| Formula | Space group | Functional | Compression modulus [GPa] |
|---|---|---|---|
| BaPtS3 | Pnma | DFT (r2SCAN) | 63 |